DFT results

When BeRu2W (space group Fm-3m, No. 225) is calculated with DFT-r2SCAN, the theoretical VBM–CBM gap is 0.00 eV. When Ca2HgMg (space group Fm-3m, No. 225) is calculated with DFT-PBEsol, the atomic volume is 27.3 A^3/atom. When fluorite-type F2Hg is calculated with DFT-PBEsol (remark: doubtful), the theoretical VBM–CBM gap is 0.69 eV. We ran r²SCAN+rVV10 on HgPb4Te5 (space group P3m1, No. 156) (remark: without LO-TO splitting) and found that its maximum zone-center phonon frequency (no LO-TO splitting) is 155 cm^-1.